First-principles data

Os2O5 in C2/m, no. 12 was studied in MACE-MPA-0 (machine-learned potential), where its conventional cell volume (14 atoms) equals 173.6 Å³. Ta2LiO5 in Cmcm, no. 63 was studied in AM05, where its conventional cell volume (32 atoms) equals 455.1 Å³ and its volume per atom equals 14.22 Å³. Within DFT-PBEsol, BSbO4 in I41/amd, no. 141 is found to have a conventional cell volume of 217.8 Å³, a number of formula units Z of 4 and a volume per atom of 9.076 Å³. NiCo3Si8 in Pm-3m, no. 221 was studied in DFT (r2SCAN), where its cell volume equals 150.8 Å³ and its number of formula units Z equals 1. Within r2SCAN+rVV10, BiBaSe2F in P4/nmm, no. 129 is found to have a unit-cell volume (10 atoms) of 267.8 Å³. Cr23C6 in Fm-3m, no. 225 was studied in DFT-PBE, where its volume of the unit cell equals 1173 Å³ and its number of atoms in the cell equals 116. TlBiS2 in R-3m was studied in LAK, where its unit cell volume (hexagonal axes, Z = 3) equals 348.2 Å³. Within DFT (r2SCAN), antifluorite Cu2Se in Fm-3m, no. 225 is found to have a volume of the conventional unit cell (Z = 4) of 192.9 Å³. Ge2Ga2Te5 in P-3m1, no. 164 was studied in rVV10, where its volume of the conventional unit cell (9 atoms) equals 257.0 Å³. Within MEAM (force field), L10 PdCo is found to have a unit cell volume of 25.84 Å³ and a number of formula units Z of 1. NiPb4 in Fmmm was studied in DFT-PBEsol, where its unit cell volume (20 atoms) equals 535.9 Å³ and its volume per atom equals 26.80 Å³. MoScB4 in Immm, no. 71 was studied in DFT (r2SCAN), where its unit cell volume (12 atoms) equals 109.3 Å³. Within SevenNet-l3i5 (machine-learned potential), ZnBH5 in C2/c (remark: doubtful: it relaxed to a cell whose proportions differ from the given one's by over 8%) is found to have a unit cell volume of 225.1 Å³ and a number of atoms in the cell of 28. KAg2SbS3 in P-1 was studied in r2SCAN-L, where its conventional cell volume equals 705.0 Å³ and its number of atoms in the cell equals 28. BaTiP2O8 in P-3m1, no. 164 was studied in DFT (r2SCAN), where its cell volume equals 169.4 Å³ and its number of atoms in the cell equals 12. Y2SiTe in C2/m, no. 12 was studied in hybrid DFT (HSE06), where its unit-cell volume equals 215.8 Å³ and its number of atoms in the cell equals 8. In3Te4Br in Cm, no. 8 was studied in r2SCAN+rVV10, where its unit cell volume equals 577.9 Å³ and its number of atoms in the cell equals 16. PbGe3S2Te2 in R-3m, no. 166 was studied in MACE-MPA-0 (machine-learned potential), where its unit-cell volume (hexagonal axes) equals 608.9 Å³ and its number of atoms in the cell equals 24. Within DFT (r2SCAN), Y8C3Se4S in R-3m, no. 166 is found to have a unit cell volume (hexagonal axes) of 997.0 Å³ and a number of formula units Z of 3. Mn5AsTe8 in P3m1, no. 156 was studied in r2SCAN+rVV10, where its volume of the unit cell (28 atoms) equals 725.5 Å³. V2MnBiTe2 in P-3m1, no. 164 was studied in r2SCAN+rVV10, where its unit cell volume equals 278.4 Å³ and its number of formula units Z equals 2. NiCo3RuSi10 in Cm, no. 8 was studied in GFN1-xTB (tight binding), where its cell volume V (Z = 2) equals 432.3 Å³. AuCoSi2 in Pmn21, no. 31 was studied in SevenNet-l3i5 (machine-learned potential), where its unit cell volume equals 118.1 Å³ and its number of formula units Z equals 2. VPt3 in Pm-3m was studied in PET-OMat-S (machine-learned potential), where its unit cell volume (4 atoms) equals 60.10 Å³.